Task: estimate the r2SCAN meta-GGA result for Mn3Pd4Ga (space group I4/mmm, tetragonal).
Answer: σ_abs/V for a small spherical nanoparticle in water at λ = 400–700 nm 13 μm²/μm³ and σ_abs/V for a small spherical nanoparticle in water at λ = 700–1350 nm 4.4 μm²/μm³

Task: estimate the r2SCAN meta-GGA result for Ca2Pt4Sn3Bi (space group P-4m2, tetragonal).
Answer: Bi 6s orbital occupancy per atom 1.8, E_F-referenced center of mass of the occupied Bi 6s partial DOS -11.45 eV, Bi 6p orbital occupancy per atom 3.4 and E_F-referenced center of mass of the occupied Bi 6p partial DOS -3.85 eV

Q: What does r²SCAN+rVV10 give for RbDyGeBr6 (space group P312)?
A: The energy offset between the first and second valence bands is 0.90 eV.

Q: What does r2SCAN meta-GGA give for Sc3Co8In (space group P3m1, trigonal)?
A: The intraband plasma frequency is 3.21 eV, the RMS Fermi velocity is 2.45 ×10⁵ m/s, the interconnect figure of merit ρλ is 13.5 ×10⁻¹⁶ Ω m², the ħω_p,min is 3.04 eV, the Drude plasma energy (maximum over directions) is 3.29 eV and the figure of merit ρλ along the optimal transport axis is 12.4 ×10⁻¹⁶ Ω m².

Task: estimate the r²SCAN+rVV10 with HSE06 band edges result for the Y3TaO7(100)/Y3GaO6(110) interface.
Answer: valence band offset (Y3TaO7 relative to Y3GaO6) 0.72 eV and conduction band offset (Y3TaO7 relative to Y3GaO6) 0.35 eV

Q: What does r2SCAN meta-GGA give for Ni5Cu4 (space group I4/mmm, tetragonal)?
A: The absorptive part of the interband relative permittivity at 0.5 eV is 75, the absorptive part of the interband relative permittivity at 0.75 eV is 43, the absorptive part of the interband relative permittivity at 1 eV is 34, the absorptive part of the interband relative permittivity at 1.25 eV is 29, the absorptive part of the interband relative permittivity at 1.5 eV is 23 and the absorptive part of the interband relative permittivity at 2 eV is 16.

Task: estimate the DFT (PBEsol) result for K3CdB5O10 (space group P2_1/c, monoclinic) (remark: it relaxed far from the starting structure).
Answer: a-axis length 7.565 Å, cell parameter along the b axis 19.291 Å, length of lattice vector c 8.434 Å and ∠(a, c) 118.52 deg

Q: What does r²SCAN+rVV10 give for P-3m1 TiSe2(0001) on P63/mmc NbSe2(0001)?
A: The work of separation W_sep is 0.398 J m⁻², the minimum distance across the interface d_min is 3.55 Å and the contact potential difference is -0.346 eV.